Calculated properties

Task: estimate the DFT-r2SCAN result for Ti$_2$Ta$_3$Nb$_2$ (C2/m, #12).
Answer: bare Drude plasma energy 5.01 eV, smallest principal Drude plasma energy ħω_p 4.75 eV, lowest bulk plasmon energy 9.91 eV, −ε′/ε″ (633 nm) 0.44, total solar absorptance of an opaque surface 33 % and fraction of daylight transmitted by a 10-nm-thick film 34 %

Q: What does DFT-r2SCAN give for Y$_2$Co$_5$B$_4$ (Fmmm, #69)?
A: The bare Drude plasma energy is 2.58 eV, the smallest principal Drude plasma energy ħω_p is 2.22 eV, the lowest bulk plasmon energy is 16.34 eV, the −ε′/ε″ (633 nm) is 0.02, the total solar absorptance of an opaque surface is 46 % and the fraction of daylight transmitted by a 10-nm-thick film is 29 %.

Task: estimate the DFT-r2SCAN result for Sr$_2$LaIr$_9$ (R$\bar{3}$m, #166).
Answer: bare Drude plasma energy 3.05 eV, smallest principal Drude plasma energy ħω_p 2.77 eV, lowest bulk plasmon energy 23.02 eV, −ε′/ε″ (633 nm) 0.38, total solar absorptance of an opaque surface 34 % and fraction of daylight transmitted by a 10-nm-thick film 17 %

Task: estimate the DFT-r2SCAN result for ZnGa12Al6 (R-3).
Answer: bare Drude plasma energy 6.36 eV, smallest principal Drude plasma energy ħω_p 6.17 eV, lowest bulk plasmon energy 14.07 eV, −ε′/ε″ (633 nm) 1.4, total solar absorptance of an opaque surface 16 % and fraction of daylight transmitted by a 10-nm-thick film 13 %

Task: estimate the DFT-r2SCAN result for CaPt$_4$Ge$_2$ (P4$_2$/mnm, #136).
Answer: bare Drude plasma energy 4.02 eV, smallest principal Drude plasma energy ħω_p 3.17 eV, lowest bulk plasmon energy 14.42 eV, −ε′/ε″ (633 nm) 0.12, total solar absorptance of an opaque surface 41 % and fraction of daylight transmitted by a 10-nm-thick film 22 %

Task: estimate the DFT-r2SCAN result for LaMgPdCu (R3m, #160).
Answer: bare Drude plasma energy 4.64 eV, smallest principal Drude plasma energy ħω_p 3.15 eV, lowest bulk plasmon energy 10.97 eV, −ε′/ε″ (633 nm) 0.51, total solar absorptance of an opaque surface 39 % and fraction of daylight transmitted by a 10-nm-thick film 39 %

Task: estimate the DFT-r2SCAN result for Sr$_2$NiRuZn$_6$ (R$\bar{3}$m, #166).
Answer: bare Drude plasma energy 3.14 eV, smallest principal Drude plasma energy ħω_p 3.09 eV, lowest bulk plasmon energy 12.15 eV, total solar absorptance of an opaque surface 48 %, fraction of daylight transmitted by a 10-nm-thick film 34 % and hyperbolic spectral bandwidth Δ(ħω) 0.00 eV

Q: What does DFT-r2SCAN give for Pu$_2$C$_3$ (I$\bar{4}$3d, #220)?
A: The bare Drude plasma energy is 0.96 eV, the lowest bulk plasmon energy is 15.94 eV, the total solar absorptance of an opaque surface is 50 %, the fraction of daylight transmitted by a 10-nm-thick film is 36 % and the avg. Im ε$_{inter}$ for λ from 800 to 2500 nm is 33.